derived from Berry phases for the Born charges (r²SCAN) predicts that Gd₂ZrO₅ (space group Cmcm) has a largest principal value of Z*(Zr) of 6.04 e.